Within PET-MAD-S 1.6+D3(BJ) (machine-learned potential), a sheet of Po2Bi2S (two layers, parallel, Po over S) is found to have a bilayer E_bind per unit area of 0.352 J/m^2.